Simulation summary

SrAg2VS4 (I222) was studied in DFT-r2SCAN, where its net magnetic moment equals 0.13 μB/atom.
MnNi2Ir (P4/mmm) was studied in DFT-r2SCAN, where its states at Fermi level with spin-orbit coupling equals 0.98 per eV per atom and its cohesive energy with spin-orbit coupling equals 4.86 eV/atom.